First-principles data

Ca$_2$(CN$_2$)F$_2$ (P2$_1$/m); HSE06 hybrid DFT; net magnetic moment: 0.00 μB/atom
BaAg2TiS4 (I-42m); r2SCAN meta-GGA; net magnetic moment: 0.00 μB/atom
NaCuTiS$_3$ (Cmcm); r2SCAN meta-GGA; net magnetic moment: 0.00 μB/atom
vanadium oxydichloride (Imm2); r2SCAN+U+rVV10; net magnetic moment: 0.00 μB/atom
Li$_2$Pt (P6/mmm); HSE06 hybrid DFT; net magnetic moment: 0.00 μB/atom
InSn (Pmmm); r2SCAN meta-GGA; net magnetic moment: 0.00 μB/atom
ScMo$_2$C$_3$ (P6$_3$/mmc); r2SCAN meta-GGA; net magnetic moment: 0.00 μB/atom
CrMnSn4 (P4/nbm); r2SCAN meta-GGA; net magnetic moment: 0.00 μB/atom
lithium nitrate (R$\bar{3}$c); r2SCANh; net magnetic moment: 0.00 μB/atom
L12 ScGa$_3$; DFT (PBEsol); net magnetic moment: 0.00 μB/atom
CsFe$_2$F$_5$ (I4/mmm); r2SCAN+U; net magnetic moment: 0.00 μB/atom
LaReSi (P4/nmm); r2SCAN meta-GGA; net magnetic moment: 0.00 μB/atom